Computed values

1. Br8K2Mn3 (No. 12): r2SCAN+U+rVV10 net moment m per formula unit 0.00 μB
2. ErTl (No. 221): PBEsol+SOC (remark: other calculations of this phase find no net moment) net moment m per formula unit 2.26 μB
3. BaF8Mn2 (No. 97): PBE+U net moment m per formula unit 0.00 μB
4. BaNiS3Ti (No. 63): r2SCAN meta-GGA net moment m per formula unit 0.10 μB
5. HfZr2CTe (Pnma): r2SCAN meta-GGA net moment m per formula unit 0.00 μB
6. HfTaTe (P4/nmm): r2SCAN+rVV10 net moment m per formula unit 0.00 μB
7. SrPdFeBi2 (F222): DFT (PBEsol) net moment m per formula unit 0.00 μB
8. Zr7Pd16Ga8Sn (Fm-3m): DFT (PBEsol) net moment m per formula unit 0.00 μB
9. CdFHO (No. 186): r2SCAN+rVV10 net moment m per formula unit 0.00 μB
10. CuFe3 (No. 221): DFT (PBEsol) net moment m per formula unit 6.05 μB
11. CoPt3 (No. 129): HISS (remark: another spin order may be lower) net moment m per formula unit 3.61 μB
12. Cr3Hf2N6Zr (No. 38): DFT (PBE) (remark: another spin order may be lower) net moment m per formula unit 7.75 μB
13. Heusler FeRu2Si: DFT (PBEsol) net moment m per formula unit 3.70 μB
14. Fe2BiSbO8 (Immm): HLE17 net moment m per formula unit 0.00 μB
15. Co2PdPtGe2 (Amm2): r2SCAN meta-GGA net moment m per formula unit 0.00 μB
16. ClN2Sr2Y (No. 166): r2SCAN meta-GGA net moment m per formula unit 0.00 μB
17. PdPtS2 (Pmmm): HSEsol net moment m per formula unit 0.00 μB
18. Cu(BF4)F (P-1): r2SCAN+U+rVV10 net moment m per formula unit 0.00 μB
19. B2LaO6Sc (No. 167): DFT (PBE) net moment m per formula unit 0.00 μB
20. Ge3MoN4 (C2): r2SCAN meta-GGA net moment m per formula unit 0.00 μB
21. perovskite-type BGdRh3: DFT-LDA net moment m per formula unit 6.91 μB
22. BScTl (No. 166): r2SCAN meta-GGA net moment m per formula unit 0.00 μB
23. Zr3Zn3O (Fd-3m): r2SCAN+rVV10 net moment m per formula unit 0.32 μB
24. Zr3Ru2Ag2 (I4/mmm): r2SCAN meta-GGA net moment m per formula unit 0.00 μB